LDA+U run on Li3PSe4 [I-42m] finished: lowest optical-branch frequency at the BZ center (negative for an imaginary mode) = 43.24 cm-1, relative permittivity ε_r (electronic contribution, averaged over directions) = 5.582, isotropically averaged refractive index n(λ → ∞) = 2.363
PET-OMAD-S (machine-learned potential) run on tetragonal Pt5Au [P4/mmm], at p = 15 GPa finished: lowest optical-branch frequency at the BZ center (negative for an imaginary mode) = 52.65 cm-1
PBEsol run on chalcopyrite BeGeN2 finished: lowest optical-branch frequency at the BZ center (negative for an imaginary mode) = 256.4 cm-1, relative permittivity ε_r (electronic contribution, averaged over directions) = 5.290, isotropically averaged refractive index n(λ → ∞) = 2.300, refractive index difference n_e − n_o = 0.017
PBEsol run on monoclinic barium metatitanate (BaTiO3) [P21/m] finished: lowest optical-branch frequency at the BZ center (negative for an imaginary mode) = 49.50 cm-1
PBEsol run on cubic TiPtAl2 [Fm-3m] finished: lowest optical-branch frequency at the BZ center (negative for an imaginary mode) = 143.5 cm-1
r2SCAN run on tetragonal Pb4CdS3Se2 [I4mm], +0.75% equibiaxial strain in (110) finished: lowest optical-branch frequency at the BZ center (negative for an imaginary mode) = -42.94 cm-1
MACE-MPA-0 (machine-learned potential) run on YPdGa2 [R-3m] finished: lowest optical-branch frequency at the BZ center (negative for an imaginary mode) = 87.30 cm-1
r2SCAN run on tetragonal Sc2SbTe [P4/mmm] finished: lowest optical-branch frequency at the BZ center (negative for an imaginary mode) = 62.31 cm-1, e-ph resistivity at 300 K (I ∥ ab) = 28.19 μΩ-cm, phonon-limited resistivity along the c axis at 300 K = 24.14 μΩ-cm, electron-phonon coupling constant λ = 0.309, electron mean free path (EMFP) at 300 K = 6.811 nm
r2SCAN run on tetragonal BeAg2SiTe4 [I-4] finished: lowest optical-branch frequency at the BZ center (negative for an imaginary mode) = 31.95 cm-1, mean κ_lat (T = 300 K) = 1.708 W/(m K), κ_L perpendicular to c at 300 K = 1.778 W/(m K), c-axis component of the lattice thermal conductivity tensor at 300 K = 1.569 W/(m K), isotopically pure lattice thermal conductivity κ_pure at 300 K, averaged over x, y and z = 1.720 W/(m K)
PET-MAD-S 1.6 (machine-learned potential) run on hexagonal Hf4C2AsSe [P-6m2] finished: lowest optical-branch frequency at the BZ center (negative for an imaginary mode) = 72.83 cm-1
PBEsol run on hexagonal ScNiAl [P-62m] finished: lowest optical-branch frequency at the BZ center (negative for an imaginary mode) = 143.7 cm-1, e-ph resistivity at 300 K (I ∥ ab) = 49.80 μΩ-cm, phonon-limited resistivity along the c axis at 300 K = 21.59 μΩ-cm, electron-phonon coupling constant λ = 0.515, electron mean free path (EMFP) at 300 K = 3.482 nm
PBEsol run on trigonal BaLuO6I [P312] finished: lowest optical-branch frequency at the BZ center (negative for an imaginary mode) = 65.49 cm-1, relative permittivity ε_r (electronic contribution, averaged over directions) = 3.497, isotropically averaged refractive index n(λ → ∞) = 1.870, refractive index difference n_e − n_o = -0.157
PBEsol run on orthorhombic MoSi2C3 [Imm2] finished: lowest optical-branch frequency at the BZ center (negative for an imaginary mode) = 175.8 cm-1
HSE06 run on HfNi [P4/nmm] finished: lowest optical-branch frequency at the BZ center (negative for an imaginary mode) = 98.81 cm-1
PBEsol run on CdSnGeO4 [Pmc21] finished: lowest optical-branch frequency at the BZ center (negative for an imaginary mode) = 68.43 cm-1
PET-OMat-S (machine-learned potential) run on monoclinic MgNa2SnSSe3 [Cm], keeping the MgAg2SnSSe3 lattice finished: lowest optical-branch frequency at the BZ center (negative for an imaginary mode) = 44.19 cm-1
PBEsol run on monoclinic GeCO2Cl [C2/m], keeping the PbCO2Cl lattice finished: lowest optical-branch frequency at the BZ center (negative for an imaginary mode) = 51.06 cm-1, relative permittivity ε_r (electronic contribution, averaged over directions) = 3.886, isotropically averaged refractive index n(λ → ∞) = 1.971
PBEsol run on orthorhombic CaMgLa2 [Pmm2] finished: lowest optical-branch frequency at the BZ center (negative for an imaginary mode) = 43.16 cm-1
PET-OMat-S (machine-learned potential) run on orthorhombic ordered ZrTa0.5Nb0.5Ge [Immm], +3% equibiaxial strain in (001) finished: lowest optical-branch frequency at the BZ center (negative for an imaginary mode) = 98.36 cm-1
PET-OMat-S (machine-learned potential) run on tetragonal CoIrNi4Zn2C2 [I4/mmm] finished: lowest optical-branch frequency at the BZ center (negative for an imaginary mode) = 57.69 cm-1
PBEsol run on tetragonal ordered Ba0.25Ca0.75S [P4/mmm], at p = 2 GPa finished: lowest optical-branch frequency at the BZ center (negative for an imaginary mode) = 59.01 cm-1
HSE06 run on trigonal Ga5AlAs2Sb4 [P3m1] finished: lowest optical-branch frequency at the BZ center (negative for an imaginary mode) = 32.98 cm-1
MACE-MPA-0 (machine-learned potential) run on NbPtCu4 [F-43m], +1.6% biaxial strain in the (110) plane, other dimensions held finished: lowest optical-branch frequency at the BZ center (negative for an imaginary mode) = 77.57 cm-1
PBEsol run on monoclinic Ba4PtP [P2/m], -1% equibiaxial strain in (010) finished: lowest optical-branch frequency at the BZ center (negative for an imaginary mode) = 44.85 cm-1
PET-MAD-S 1.6 (machine-learned potential) run on BaPdH6 [R-3m], on the lattice of SrPdH6 finished: lowest optical-branch frequency at the BZ center (negative for an imaginary mode) = 137.3 cm-1
r2SCAN run on Ti2GeN [R-3m] finished: lowest optical-branch frequency at the BZ center (negative for an imaginary mode) = 121.4 cm-1
GFN1-xTB (tight binding) run on Ti3C2N [P-3m1] finished: lowest optical-branch frequency at the BZ center (negative for an imaginary mode) = 141.7 cm-1
r2SCAN run on rhombohedral LaBN2 [R-3m] finished: lowest optical-branch frequency at the BZ center (negative for an imaginary mode) = 197.4 cm-1, mean κ_lat (T = 300 K) = 16.74 W/(m K), κ_L perpendicular to c at 300 K = 15.48 W/(m K), isotopically pure lattice thermal conductivity κ_pure at 300 K, averaged over x, y and z = 16.79 W/(m K)
PET-MAD-S 1.6 (machine-learned potential) run on TiIrRhGa [I-4m2] finished: lowest optical-branch frequency at the BZ center (negative for an imaginary mode) = 115.4 cm-1
r2SCAN run on rhombohedral Pb3SiO6 [R-3] finished: lowest optical-branch frequency at the BZ center (negative for an imaginary mode) = 78.80 cm-1, relative permittivity ε_r (electronic contribution, averaged over directions) = 7.257, isotropically averaged refractive index n(λ → ∞) = 2.694
PBEsol run on hcp aluminium [P63/mmc] finished: lowest optical-branch frequency at the BZ center (negative for an imaginary mode) = 146.3 cm-1
PBEsol run on rhombohedral ordered Si2.5Ge1.5C [R3m] finished: lowest optical-branch frequency at the BZ center (negative for an imaginary mode) = 61.16 cm-1